InScTe3 in Cmc2_1 / MACE-MPA-0+D3(BJ) (machine-learned potential) / cell volume 642.4 Å³ / number of formula units Z 4
wurtzite HgS / PET-MAD-S 1.6 (machine-learned potential) / cell volume (Z = 2) 104.7 Å³
Mo8AgEu4Cs3O32 in C2 / r2SCAN / unit cell volume 1581 Å³ / number of formula units Z 2 / volume per atom 16.47 Å³
K4Ge(P2S6)2 in C2/c / r2SCAN+rVV10 / cell volume 2126 Å³ / number of formula units Z 4
Al2GaLa2Si3 in Pm / r2SCAN / cell volume V 166.6 Å³ / number of atoms in the cell 8 / volume per atom 20.83 Å³
CuK2F2Br2 in C2/m / r2SCAN+rVV10 / unit cell volume 305.2 Å³ / number of formula units Z 2 / volume per atom 21.80 Å³
CdZnSSe in R3m / Stillinger-Weber (force field) / volume of the unit cell (hexagonal axes) 285.9 Å³ / number of formula units Z 3
CdMgGeSiO6 in R3 / MACE-MPA-0 (machine-learned potential) / unit cell volume (hexagonal axes, 30 atoms) 312.1 Å³